Compound  Symmetry  Case  Method  Mean in-plane tensile surface stress [N/m]
rhombohedral In2Ti2N  R-3m, no. 166  (10-11)-oriented surface, half a plane of N termination above Ti  r2SCAN  0.6
La6SiSe3S2  C2/m  (001) surface, ending in half a plane of Se over La, S, La, Se and La  r2SCAN+rVV10  0.3
LaCu  Pnma  (001) surface, ending in LaCu over LaCu  r2SCAN  0.7
trigonal Al2TbSi2  P-3m1, no. 164  (10-11)-oriented surface, Al termination above Si  r2SCAN  0.2
tetragonal PdCeSb2  P4/nmm, no. 129  (100)-oriented surface, PdCeSb2 termination above PdCeSb2  r2SCAN  0.8
DyPdGa2  Cmcm  (110) surface, ending in Dy over Pd  r2SCAN  1.1
trigonal Ba3Zn3TeO14P2  P321, no. 150  (10-10)-oriented surface, O termination above Ba  r2SCAN  0.2